[r2SCAN+rVV10] AuSbTe (P21/c): cell volume (12 atoms) = 350.9 Å³
[SevenNet-0 (machine-learned potential)] Ba3OSe2 (P-3m1): unit cell volume = 188.8 Å³, number of formula units Z = 1
[DFT-LDA] Cs2TlI3 (Immm): unit cell volume (Z = 2) = 566.5 Å³, volume per atom = 47.21 Å³
[r2SCAN+rVV10] trigonal Pb3 Po2 Se1 (#164): cell volume V (6 atoms) = 201.8 Å³